First-principles data

Calculations on Ti3NbC2 (space group R-3m) with r²SCAN yield a per-atom electron population of the occupied Ti(3d) states of 2.8, a DOS-weighted average of E − E_F over occupied Ti 3d states of -2.16 eV, a per-atom electron population of the occupied Nb(4d) states of 4.2, a DOS-weighted average of E − E_F over occupied Nb 4d states of -2.76 eV, a per-atom electron population of the occupied C(2p) states of 3.3 and a DOS-weighted average of E − E_F over occupied C 2p states of -3.92 eV.

With r²SCAN, we obtain for Mg2RhGa8 (space group P4/mmm, no. 123) a per-atom electron population of the occupied Rh(4d) states of 8.4, a DOS-weighted average of E − E_F over occupied Rh 4d states of -3.13 eV, a per-atom electron population of the occupied Ga(4s) states of 1.2, a DOS-weighted average of E − E_F over occupied Ga 4s states of -6.14 eV, a per-atom electron population of the occupied Ga(4p) states of 2.2 and a DOS-weighted average of E − E_F over occupied Ga 4p states of -3.94 eV.

With r²SCAN, we obtain for MgSc2Se3 (space group Immm, no. 71) a per-atom electron population of the occupied Sc(3d) states of 2.0, a DOS-weighted average of E − E_F over occupied Sc 3d states of -3.13 eV, a per-atom electron population of the occupied Se(4p) states of 5.0 and a DOS-weighted average of E − E_F over occupied Se 4p states of -5.17 eV.

Calculations on C32H16Cl2N8Sn (space group P-1, no. 2) with r2SCAN+rVV10 yield a per-atom electron population of the occupied Sn(5s) states of 0.8, a band center ε_5s − E_VBM of occupied Sn states of -9.63 eV, a per-atom electron population of the occupied Sn(5p) states of 1.2, a band center ε_5p − E_VBM of occupied Sn states of -5.54 eV, a per-atom electron population of the occupied C(2p) states of 2.7 and a band center ε_2p − E_VBM of occupied C states of -5.58 eV.

With r²SCAN, we obtain for In6AsO12 (space group R-3, no. 148) a per-atom electron population of the occupied As(4p) states of 1.2, a DOS-weighted average of E − E_F over occupied As 4p states of -4.97 eV, a per-atom electron population of the occupied O(2p) states of 4.9 and a DOS-weighted average of E − E_F over occupied O 2p states of -2.13 eV.

Calculations on Na2LaSbS4 (space group Imma, no. 74) with r²SCAN yield a per-atom electron population of the occupied La(5d) states of 1.8, a per-atom electron population of the occupied La(4f) states of 0.2, a band center ε_4f − E_VBM of occupied La states of -1.56 eV, a per-atom electron population of the occupied Sb(5s) states of 1.9, a band center ε_5s − E_VBM of occupied Sb states of -7.74 eV and a per-atom electron population of the occupied Sb(5p) states of 2.2.

Calculations on Ag3ZnAl2 (space group Imma, no. 74) with r²SCAN yield a per-atom electron population of the occupied Ag(4d) states of 9.8, a DOS-weighted average of E − E_F over occupied Ag 4d states of -5.93 eV, a per-atom electron population of the occupied Zn(3d) states of 10, a DOS-weighted average of E − E_F over occupied Zn 3d states of -8.07 eV, a per-atom electron population of the occupied Al(3p) states of 2.7 and a DOS-weighted average of E − E_F over occupied Al 3p states of -4.07 eV.

With r²SCAN, we obtain for Ca2NiSi (space group Amm2) a per-atom electron population of the occupied Ni(3d) states of 9.1, a DOS-weighted average of E − E_F over occupied Ni 3d states of -1.69 eV, a per-atom electron population of the occupied Si(3p) states of 4.0 and a DOS-weighted average of E − E_F over occupied Si 3p states of -2.31 eV.

With r²SCAN, we obtain for Tl2Ag2PdO6 (space group C2/m) a per-atom electron population of the occupied Pd(4d) states of 7.9, a band center ε_4d − E_VBM of occupied Pd states of -4.08 eV, a per-atom electron population of the occupied O(2p) states of 4.9 and a band center ε_2p − E_VBM of occupied O states of -3.26 eV.

With r2SCAN+rVV10, we obtain for Si(SO4)2 (space group C2/m, no. 12) a per-atom electron population of the occupied Si(3p) states of 1.0, a band center ε_3p − E_VBM of occupied Si states of -7.03 eV, a per-atom electron population of the occupied S(3p) states of 1.3, a band center ε_3p − E_VBM of occupied S states of -6.34 eV, a per-atom electron population of the occupied O(2p) states of 4.8 and a band center ε_2p − E_VBM of occupied O states of -3.06 eV.

With r²SCAN, we obtain for Ca2PtAu3Ga4 (space group P-4m2) a per-atom electron population of the occupied Ga(4p) states of 2.5 and a DOS-weighted average of E − E_F over occupied Ga 4p states of -3.32 eV.

With r2SCAN+U, we obtain for Rb3CeY2O6 (space group C2/m) a per-atom electron population of the occupied Rb(4p) states of 5.9, a band center ε_4p − E_VBM of occupied Rb states of -13.00 eV, a per-atom electron population of the occupied Ce(5d) states of 1.2, a band center ε_5d − E_VBM of occupied Ce states of -4.55 eV, a per-atom electron population of the occupied Ce(4f) states of 1.2 and a band center ε_4f − E_VBM of occupied Ce states of -0.44 eV.

With r2SCAN+U, we obtain for SrLa2Co3O9 (space group C2/c, no. 15) a per-atom electron population of the occupied La(5d) states of 1.1, a DOS-weighted average of E − E_F over occupied La 5d states of -3.48 eV, a per-atom electron population of the occupied La(4f) states of 0.2, a DOS-weighted average of E − E_F over occupied La 4f states of -2.58 eV, a per-atom electron population of the occupied Co(3d) states of 6.8 and a DOS-weighted average of E − E_F over occupied Co 3d states of -5.31 eV.

With r²SCAN, we obtain for K2EuO3 (space group C2/c, no. 15) a per-atom electron population of the occupied O(2p) states of 4.9 and a band center ε_2p − E_VBM of occupied O states of -1.56 eV.

Calculations on LaSbS3 (space group P21/c, no. 14) with r2SCAN+rVV10 yield a per-atom electron population of the occupied La(5d) states of 1.7, a per-atom electron population of the occupied La(4f) states of 0.2, a band center ε_4f − E_VBM of occupied La states of -1.70 eV, a per-atom electron population of the occupied Sb(5s) states of 1.7, a band center ε_5s − E_VBM of occupied Sb states of -8.85 eV and a per-atom electron population of the occupied Sb(5p) states of 2.5.

With r²SCAN, we obtain for V2Ni (space group P42/mnm) a per-atom electron population of the occupied V(3d) states of 4.0, a DOS-weighted average of E − E_F over occupied V 3d states of -1.81 eV, a per-atom electron population of the occupied Ni(3d) states of 8.7 and a DOS-weighted average of E − E_F over occupied Ni 3d states of -2.72 eV.

Calculations on alpha-MnAs with r²SCAN yield a per-atom electron population of the occupied Mn(3d) states of 5.5, a DOS-weighted average of E − E_F over occupied Mn 3d states of -3.46 eV, a per-atom electron population of the occupied As(4s) states of 1.8, a DOS-weighted average of E − E_F over occupied As 4s states of -11.51 eV, a per-atom electron population of the occupied As(4p) states of 4.0 and a DOS-weighted average of E − E_F over occupied As 4p states of -3.65 eV.

Calculations on CoRhP (space group P4/nmm, no. 129) with r²SCAN yield a per-atom electron population of the occupied Co(3d) states of 7.9, a DOS-weighted average of E − E_F over occupied Co 3d states of -2.19 eV, a per-atom electron population of the occupied Rh(4d) states of 8.2, a DOS-weighted average of E − E_F over occupied Rh 4d states of -2.77 eV, a per-atom electron population of the occupied P(3p) states of 3.5 and a DOS-weighted average of E − E_F over occupied P 3p states of -5.73 eV.

With r²SCAN, we obtain for La2Ni4ZnSi3 (space group P-4m2, no. 115) a per-atom electron population of the occupied La(5d) states of 2.4, a DOS-weighted average of E − E_F over occupied La 5d states of -2.83 eV, a per-atom electron population of the occupied La(4f) states of 0.2, a DOS-weighted average of E − E_F over occupied La 4f states of -1.91 eV, a per-atom electron population of the occupied Ni(3d) states of 8.9 and a DOS-weighted average of E − E_F over occupied Ni 3d states of -2.04 eV.

Calculations on LuVO3 perovskite with r2SCAN+U yield a per-atom electron population of the occupied O(2p) states of 5.0 and a band center ε_2p − E_VBM of occupied O states of -4.48 eV.

Calculations on Mg3In7 (space group C2/m, no. 12) with r²SCAN yield a per-atom electron population of the occupied In(5s) states of 1.3, a DOS-weighted average of E − E_F over occupied In 5s states of -5.01 eV, a per-atom electron population of the occupied In(5p) states of 2.2 and a DOS-weighted average of E − E_F over occupied In 5p states of -3.39 eV.

With r2SCAN+U, we obtain for ZnNiO2 (space group R-3m, no. 166) a per-atom electron population of the occupied Zn(3d) states of 9.9, a band center ε_3d − E_VBM of occupied Zn states of -4.98 eV, a per-atom electron population of the occupied Ni(3d) states of 8.2, a band center ε_3d − E_VBM of occupied Ni states of -2.89 eV, a per-atom electron population of the occupied O(2p) states of 5.3 and a band center ε_2p − E_VBM of occupied O states of -3.31 eV.

With r²SCAN, we obtain for TiRh3Zn2 (space group P4/mmm, no. 123) a per-atom electron population of the occupied Ti(3d) states of 2.7, a DOS-weighted average of E − E_F over occupied Ti 3d states of -2.91 eV, a per-atom electron population of the occupied Rh(4d) states of 8.6, a DOS-weighted average of E − E_F over occupied Rh 4d states of -2.63 eV, a per-atom electron population of the occupied Zn(3d) states of 10 and a DOS-weighted average of E − E_F over occupied Zn 3d states of -6.98 eV.

Calculations on Ba2InSb2 (space group Cmc21, no. 36) with r2SCAN+rVV10 yield a per-atom electron population of the occupied Ba(5p) states of 6.0, a DOS-weighted average of E − E_F over occupied Ba 5p states of -14.35 eV, a per-atom electron population of the occupied In(5s) states of 1.4, a DOS-weighted average of E − E_F over occupied In 5s states of -5.69 eV, a per-atom electron population of the occupied In(5p) states of 2.1 and a per-atom electron population of the occupied Sb(5s) states of 1.7.

With r²SCAN, we obtain for Ca3Ag (space group Pnma, no. 62) a per-atom electron population of the occupied Ag(4d) states of 9.9 and a DOS-weighted average of E − E_F over occupied Ag 4d states of -5.14 eV.

With r2SCAN+rVV10, we obtain for GdBi3O4Cl4 (space group Pmm2, no. 25) a per-atom electron population of the occupied Bi(6p) states of 1.3, a band center ε_6p − E_VBM of occupied Bi states of -3.32 eV, a per-atom electron population of the occupied O(2p) states of 4.9, a band center ε_2p − E_VBM of occupied O states of -2.37 eV, a per-atom electron population of the occupied Cl(3p) states of 5.5 and a band center ε_3p − E_VBM of occupied Cl states of -1.69 eV.

Calculations on Li3OsCl8 (space group C222) with r²SCAN yield a per-atom electron population of the occupied Os(5d) states of 5.8, a band center ε_5d − E_VBM of occupied Os states of -4.04 eV, a per-atom electron population of the occupied Cl(3p) states of 5.4 and a band center ε_3p − E_VBM of occupied Cl states of -2.12 eV.

With r2SCAN+rVV10, we obtain for LiTlSnBr4 (space group P21/m, no. 11) a per-atom electron population of the occupied Br(4p) states of 5.5 and a band center ε_4p − E_VBM of occupied Br states of -1.92 eV.

Calculations on Y3RuBi (space group P21/m, no. 11) with r2SCAN+rVV10 yield a per-atom electron population of the occupied Y(4d) states of 2.0, a DOS-weighted average of E − E_F over occupied Y 4d states of -1.82 eV, a per-atom electron population of the occupied Ru(4d) states of 7.5, a DOS-weighted average of E − E_F over occupied Ru 4d states of -1.99 eV, a per-atom electron population of the occupied Bi(6s) states of 1.6 and a DOS-weighted average of E − E_F over occupied Bi 6s states of -11.17 eV.

With r²SCAN, we obtain for TlBaScF6 (space group P312, no. 149) a per-atom electron population of the occupied Sc(3d) states of 1.0, a band center ε_3d − E_VBM of occupied Sc states of -3.30 eV, a per-atom electron population of the occupied F(2p) states of 5.7 and a band center ε_2p − E_VBM of occupied F states of -2.60 eV.

Calculations on La2Ir3Al9 (space group C2/c, no. 15) with r²SCAN yield a per-atom electron population of the occupied Al(3p) states of 2.1 and a DOS-weighted average of E − E_F over occupied Al 3p states of -3.43 eV.

With r²SCAN, we obtain for Ba2In2Si3O10S (space group Pca21, no. 29) a per-atom electron population of the occupied Ba(5p) states of 5.9, a band center ε_5p − E_VBM of occupied Ba states of -10.57 eV, a per-atom electron population of the occupied In(5s) states of 0.6, a band center ε_5s − E_VBM of occupied In states of -5.37 eV, a per-atom electron population of the occupied In(5p) states of 0.9 and a band center ε_5p − E_VBM of occupied In states of -4.16 eV.